Computed values

[r2SCAN+SOC] Hf₈Pd (I4/mmm, No. 139), 3 GPa: electronic density of states near the Fermi level (within about 0.2 eV) = 1.317 states/eV per atom
[HSE06] SrMgZn₂Ge₂ (P3̄m1, No. 164): electronic density of states near the Fermi level (within about 0.2 eV) = 0.106 states/eV per atom, G_Hill = 25.34 GPa, modulus of elasticity (Hill average) = 65.60 GPa, C11 = 125.8 GPa, C12 = 51.45 GPa, C13 = 27.42 GPa
[HSE06] IrO2 (P42/mnm), +6.75% shear strain between [110] and [001]: electronic density of states near the Fermi level (within about 0.2 eV) = 0.384 states/eV per atom, ΔE vs. the undeformed cell = 18.64 meV per atom, shear component of the stress tensor = 8.393 GPa
[r²SCAN] Sn₅Si₂C (P3m1, No. 156), 8 GPa: electronic density of states near the Fermi level (within about 0.2 eV) = 0.191 states/eV per atom
[GFN1-xTB (tight binding)] Si₇C (P4̄m2, No. 115), (110) plane strained biaxially by -2.4%, remaining dimensions unchanged: electronic density of states near the Fermi level (within about 0.2 eV) = 0.042 states/eV per atom, ΔE vs. the undeformed cell = 16.97 meV per atom, half-trace of the in-plane stress tensor (compression negative) = -6.337 GPa
[r2SCAN+rVV10] RuPd₂NiGe₂ (P4̄m2, No. 115): electronic density of states near the Fermi level (within about 0.2 eV) = 0.732 states/eV per atom
[r²SCAN] NbSi3CGe3 (R3m): electronic density of states near the Fermi level (within about 0.2 eV) = 0.390 states/eV per atom
[LDA] NiAgAl₂ (P4/mmm, No. 123), (110)-oriented surface, film 12.3 angstroms in thickness: electronic density of states near the Fermi level (within about 0.2 eV) = 0.267 states/eV per atom